Formula; Method; Remark; Theoretical Tauc gap energy ET [eV]
amorphous As41S59; r2SCAN with HSE06's shift; "a learned potential made the glass; this method failed a lab check: Tauc gap, between like materials"; 2.120